amorphous Sr0.2Ti0.2O0.6, C in an interstitial position (C_i) by HSE06 hybrid DFT (remark: this method failed its lab check; a learned potential made the glass) → σ of ε(+4/+2) − E_VBM over sites 0.35 eV, σ of ε(+2/0) − E_VBM over sites 0.16 eV, σ of ε(0/-2) − E_VBM over sites 0.29 eV, σ of ε(+2/-1) − E_VBM over sites 0.14 eV, σ of ε(+1/-2) − E_VBM over sites 0.24 eV
amorphous W0.25O0.75, O-site Cl (ClO) by HSE06 hybrid DFT (remark: this method failed its lab check; a learned potential made the glass) → σ of ε(+1/0) − E_VBM over sites 0.17 eV
amorphous InGaZnO4, interstitial H by HSE06 hybrid DFT (remark: this method failed its lab check; a learned potential made the glass; often metastable) → σ of ε(+1/-1) − E_VBM over sites 0.12 eV
amorphous Al0.5N0.5, N-site F (FN) by HSE06 hybrid DFT (remark: this method failed its lab check in oxides; a learned potential made the glass; the carrier often lies away from the defect) → σ of ε(+2/+1) − E_VBM over sites 0.36 eV, σ of ε(+1/0) − E_VBM over sites 0.37 eV, σ of ε(+2/0) − E_VBM over sites 0.32 eV
amorphous HfAl2O5, F on O's site by HSE06 hybrid DFT (remark: this method failed its lab check; a learned potential made the glass; the carrier often lies away from the defect) → σ of ε(+1/0) − E_VBM over sites 0.34 eV, σ of ε(+1/-1) − E_VBM over sites 0.31 eV